Calculated properties

compound & symmetry & theory & remark & result \\
\hline
BiLi & No. 166 & LDA & - & conventional cell volume (hexagonal axes) 135.6 Å³; number of atoms in the cell 6 \\
orthorhombic germanium monosulfide & - & r²SCAN & - & conventional cell volume (8 atoms) 177.2 Å³; volume per atom 22.15 Å³ \\
Hg2STe & P63mc & r²SCAN & - & conventional cell volume 246.5 Å³; number of formula units Z 2; volume per atom 30.81 Å³ \\
Pt3Rh & Pm-3m & PBEsol & - & conventional cell volume (4 atoms) 58.58 Å³; volume per atom 14.65 Å³ \\
Os$_3$BeMn$_4$Ti$_8$ & No. 221 & PET-OMat-S (machine-learned potential) & - & conventional cell volume 222.2 Å³; number of atoms in the cell 16 \\
MnAgTe$_2$ & No. 227 & r²SCAN+rVV10 & - & conventional cell volume 1544 Å³; number of formula units Z 16 \\
monoclinic gallium oxide & - & MACE-MPA-0 (machine-learned potential) & - & conventional cell volume (20 atoms) 218.6 Å³ \\
MgScO$_4$B & No. 26 & r²SCAN & - & conventional cell volume 286.7 Å³; number of formula units Z 4 \\
Os$_2$Hf & No. 194 & r²SCAN & - & conventional cell volume 198.1 Å³; number of formula units Z 4 \\
CoRh$_7$ & No. 225 & HSE06 & not the ground state & conventional cell volume 430.6 Å³; number of atoms in the cell 32 \\
AuCu3-type In$_3$Sc & - & PBE & - & conventional cell volume (4 atoms) 93.52 Å³ \\
Pd$_2$KCs$_3$H$_4$ & No. 38 & vdW-DF3-opt1 & - & conventional cell volume 479.3 Å³; number of formula units Z 2 \\
SiF3 & C2/m & rev-vdW-DF2 & - & conventional cell volume 266.6 Å³; number of atoms in the cell 16 \\
FeTa$_3$ & No. 223 & MACE-MPA-0 (machine-learned potential) & - & conventional cell volume 128.9 Å³; number of atoms in the cell 8 \\
CsAsSe$_2$ & No. 14 & r²SCAN+rVV10 & - & conventional cell volume (Z = 8) 1070 Å³; volume per atom 33.45 Å³ \\
Au$_2$ScYSi$_2$ & No. 156 & PBEsol & - & conventional cell volume (6 atoms) 111.3 Å³ \\
ordered In$_{0.75}$Ga$_{0.25}$Te$_{0.5}$Se$_{0.5}$ & No. 8 & PET-OMat-S+D3(BJ) (machine-learned potential) & - & conventional cell volume (16 atoms) 501.4 Å³; volume per atom 31.34 Å³ \\
Sn$_3$Se$_2$O$_4$ & No. 5 & PBE & - & conventional cell volume 464.4 Å³; number of formula units Z 2 \\
AgLi$_4$F$_5$ & No. 166 & LDA & - & conventional cell volume (hexagonal axes) 260.4 Å³; number of formula units Z 3 \\
CsCl-type MnV & - & PBE & - & conventional cell volume 23.85 Å³; number of formula units Z 1 \\
Ni$_2$TaSi$_2$ & No. 139 & PBEsol & - & conventional cell volume (10 atoms) 125.9 Å³; volume per atom 12.59 Å³ \\
Sn$_2$Mg$_2$Sr & No. 139 & MACE-MPA-0 (machine-learned potential) & - & conventional cell volume 281.7 Å³; number of atoms in the cell 10 \\
ordered ZrPdCuGa$_{0.5}$In$_{0.5}$ & No. 115 & r²SCAN & - & conventional cell volume 131.4 Å³; number of atoms in the cell 8 \\
rocksalt lutetium monotelluride & No. 225 & r²SCAN+D4 & - & conventional cell volume 215.2 Å³; number of atoms in the cell 8 \\